First-principles data

r2SCAN+rVV10 gives ordered Rb0.5K0.5InCl2 (P2/m) a ΔEf of -1.59 eV/atom. r2SCAN meta-GGA predicts that Ti3CuC2 (P63/mmc) has a ΔEf of -0.67 eV/atom. DFT-LDA gives Ta4CuIrAl4 (Amm2) (remark: doubtful: it includes the strain energy of another functional's geometry) a ΔEf of -0.31 eV/atom. DFT-LDA gives Al5Co2 (P63/mmc) (remark: doubtful: it includes the strain energy of another functional's geometry) a ΔEf of -0.52 eV/atom. When it is measured, the formation enthalpy is -294 kJ/mol, or -0.435 eV/atom (ε). r2SCANh predicts that TiPoO4 (P21212) has a ΔEf of -2.08 eV/atom. r2SCANh predicts that RuZr2ThBa24O32 (P4/mmm) has a ΔEf of -2.86 eV/atom. r2SCAN meta-GGA gives NaBS2 (sodium metathioborate) (R-3c) a ΔEf of -0.91 eV/atom. r2SCAN meta-GGA gives a statistically disordered mixed crystal of Cu2SiSe1.875S1.125 (Cc) a ΔEf of -0.42 eV/atom.